Computed values

Al5As2NPSb in No. 8 | DFT-PBEsol | volume of the unit cell: 403.0 Å³ | number of atoms in the cell: 20
Cs4I5Tl in No. 79 | DFT-PBEsol | unit cell volume: 1055 Å³ | number of atoms in the cell: 20
PtSb2Sr in No. 63 | DFT-PBEsol | unit cell volume (16 atoms): 420.9 Å³
KGaAs in P-6m2 | DFT-r2SCAN | unit cell volume (3 atoms): 85.11 Å³ | volume per atom: 28.37 Å³